DFT results

We ran HSEsol on BaBeSi2Te6 in C2 and found that its magnetic moment per formula unit is 0.00 μB.

When Ca₂In in No. 62 is calculated with r2SCAN+rVV10, the magnetic moment per formula unit is 0.00 μB.

We ran r2SCAN+D4 on lutetium tritelluride in No. 11 and found that its total magnetic moment per formula unit is 0.00 μB.

We ran r2SCANh on BaMg5Ge3 in Pnma and found that its magnetic moment is 0.00 μB per formula unit.